First-principles data

r²SCAN predicts that Cr1 Ga1 O8 Pt2 (space group Cmmm) (300 K) (remark: metallic, and in good metals electrons carry most of the heat; the lattice part leaves out scattering by electrons, so may be too high) has an a-axis phonon thermal conductivity κph of 27 W m-1 K-1, a b-axis lattice thermal conductivity of 21 W m-1 K-1 and a phonon thermal conductivity parallel to c of 52 W m-1 K-1.